Task: estimate the DFT-r2SCAN result for CsYS2 in P63/mmc (remark: without LO-TO splitting).
Answer: ω$_{max}$(Γ) 310 cm-1

Q: What does DFT-r2SCAN give for tetragonal Ni-Ag-Zn compound Ni$_2$AgZn in P4/mmm (remark: without LO-TO splitting)?
A: The ω$_{max}$(Γ) is 249 cm-1.

Q: What does r²SCAN+rVV10 give for Zr4BBr6 in Pbam?
A: The Zr 4d projected DOS at the Fermi level (states/eV per Zr atom) is 0.75, the B 2p projected DOS at the Fermi level (states/eV per B atom) is 0.020 and the Br 4p projected DOS at the Fermi level (states/eV per Br atom) is 0.022.

Task: estimate the DFT-r2SCAN result for monoclinic RhNaSi$_2$O$_6$ in C2/c.
Answer: DOS effective mass m$_d$* of the conduction band 3.3 m0, CB effective density of states at 300 K 1.5e+20 cm⁻³, gap to the next-higher conduction band 0.00 eV, hole eff. mass 7.2 m0, valence band DOS mass 14 m0 and valence-band effective DOS at 300 K 1.3e+21 cm⁻³

Q: What does DFT-r2SCAN give for C14 Co$_3$W$_2$Si (remark: metallic, and in good metals electrons carry most of the heat)?
A: The bulk modulus divided by modulus of rigidity is 1.81, the longitudinal sound velocity is 6.39 km/s, the transverse sound velocity is 3.61 km/s, the v$_m$ is 4.01 km/s, the Debye temperature θ$_D$ is 524 K and the theoretical minimum κ$_L$ is 1.5 W/(m K).

Task: estimate the DFT-PBEsol result for orthorhombic AgSbSn in Amm2 (remark: without LO-TO splitting).
Answer: ω$_{max}$(Γ) 111 cm-1

Task: estimate the DFT-r2SCAN result for monoclinic B8 Cu1 Dy2 O16 in P2_1/c.
Answer: total mag. moment w/o 4f contribution 1 μB per formula unit and magnetization excluding 4f moments 0.044 T

Task: estimate the DFT-HSE06 result for AgCuAl2Te4 in I-4 (+3% biaxial strain in the (100) plane).
Answer: calculated bandgap 1.84 eV